[r²SCAN] IrGa on 6H-SiC(000-1): interface energy = 0.97 J/m²
[r²SCAN] HfMo2 on BP(110): interface energy = 0.93 J/m²
[r²SCAN] LuSi contact on CdSe (0001): interface energy = -1.08 J/m²
[r²SCAN] VGe₂ contact on 6H-SiC (0001): interface energy = 2.06 J/m²
[r²SCAN] Sc₃Si₅ contact on 6H-SiC (0001̄): interface energy = 1.32 J/m²
[r²SCAN] Ti₅Si₃ contact on Si (110): interface energy = 0.70 J/m²
[r²SCAN] TiAl₂ contact on In₂AsP (001): interface energy = 0.69 J/m²
[r²SCAN] TaNi₃ contact on ZnO (101̄0): interface energy = 1.27 J/m²
[r²SCAN] TaV₂ contact on AlP (001): interface energy = 0.40 J/m²
[r²SCAN] MoSi₂ contact on Ga₂AsP (110): interface energy = 1.90 J/m²
[r²SCAN] ZrNi₃ contact on SiGe (110): interface energy = 0.35 J/m²
[r²SCAN] Sc₃Si₅ contact on Ge (001): interface energy = 0.33 J/m²
[r²SCAN] YPd3 on InGaP2(001): interface energy = -0.09 J/m²
[r²SCAN] Nb₆C₅ contact on ZnO (0001): interface energy = -1.26 J/m²
[r²SCAN] Sc contact on GaN (101̄0): interface energy = -4.61 J/m²
[r²SCAN] Yb contact on CdS (101̄0): interface energy = -4.16 J/m²
[r²SCAN] LaPd3 on BeTe(001): interface energy = -0.22 J/m²
[r²SCAN] Os on c-BN(110): interface energy = 4.94 J/m²
[r²SCAN] Ti₅Si₃ contact on Si (111), with interfacial Ba: interface energy = 1.09 J/m²
[r²SCAN] Ta on AlN(000-1): interface energy = 1.99 J/m²
[r²SCAN] Mo2B on AlGaN2(000-1): interface energy = 2.13 J/m²
[r²SCAN] CoSi₂ contact on Si (111), with interfacial N: interface energy = 0.39 J/m²
[r²SCAN] TiH₂ contact on AlGaAs₂ (001): interface energy = 0.92 J/m²
[r²SCAN] VNi₂Ga contact on InAlAs₂ (001): interface energy = 0.39 J/m²
[r²SCAN] VPd₂ contact on AlP (001): interface energy = 0.29 J/m²
[r²SCAN] TiPt₈ contact on Si (111): interface energy = -0.73 J/m²
[r²SCAN] V₃Pd contact on GaN (101̄0): interface energy = 1.49 J/m²
[r²SCAN] PtGe contact on ZnTe (001): interface energy = 0.92 J/m²
[r²SCAN] Sn contact on O-terminated diamond (001): interface energy = -1.98 J/m²
[r²SCAN] HfRh₃ contact on AlSb (001): interface energy = -0.04 J/m²
[r²SCAN] Gd3Si5 on Si(001), with segregated In: interface energy = 1.15 J/m²
[r²SCAN] Zr2Si on O-terminated diamond(110): interface energy = -3.05 J/m²